compound & symmetry & method & convex hull distance ΔE_hull [meV per atom] & ρ [g/cc] & E_form (SOC) [eV/atom] \\
\hline
CaLaFeTaO6 & Pc & r²SCAN+U & 0.0 & 6.75 & -3.161 \\